First-principles data

Q: What does r2SCAN give for Zn2SnGeN4 (#82)?
A: The cell volume (16 atoms) is 197.9 Å³.

Q: What does r2SCAN give for cubic zinc monosulfide?
A: The cell volume is 156.5 Å³, the number of formula units Z is 4 and the volume per atom is 19.57 Å³.

Q: What does HSE06 give for Sc2Ru3Al (#65)?
A: The cell volume is 181.7 Å³, the number of formula units Z is 2 and the volume per atom is 15.14 Å³.

Task: estimate the r2SCAN result for Sc4ZrP5 (#194).
Answer: cell volume (Z = 2) 374.0 Å³ and volume per atom 18.70 Å³